Computed values

* Ca2ZnN2 in I4/mmm, tetragonal, under an applied pressure of 8 GPa: DFT-PBE lowest zone-centre optic mode frequency (negative when imaginary) 160.3 cm⁻¹
* SrMg2As2 in P-3m1, trigonal: DFT-PBEsol lowest zone-centre optic mode frequency (negative when imaginary) 106.5 cm⁻¹, lattice thermal conductivity at room temperature, averaged over x, y and z 7.252 W m⁻¹ K⁻¹, in-plane (⊥ c) lattice thermal conductivity at room temperature 7.367 W m⁻¹ K⁻¹, c-axis lattice thermal conductivity at room temperature 7.021 W m⁻¹ K⁻¹, isotropic average of the lattice thermal conductivity tensor at room temperature in the absence of isotopic disorder 7.335 W m⁻¹ K⁻¹
* RuNiSi4 in P4/mmm, tetragonal: DFT-PBEsol lowest zone-centre optic mode frequency (negative when imaginary) 131.6 cm⁻¹
* NbMo2CN2 in P-6m2, hexagonal: DFT (r2SCAN) lowest zone-centre optic mode frequency (negative when imaginary) 170.6 cm⁻¹, 300 K lattice-scattering resistivity in the basal plane 14.47 μΩ·cm, 300 K lattice-scattering resistivity along c 17.23 μΩ·cm, total EPC strength λ 0.274, 300 K electron mean free path 10.98 nm